First-principles data

r2SCAN0, of the electrons alone, at long wavelengths gives K3Sc(BO3)2 [P-3m1] a refractive index anisotropy (Δn) of 0.107 and a refractive index of 1.605.

r2SCAN, of the electrons alone, at long wavelengths gives chalcopyrite BeSiN2 [I-42d] a refractive index anisotropy (Δn) of 0.009 and a refractive index of 2.070.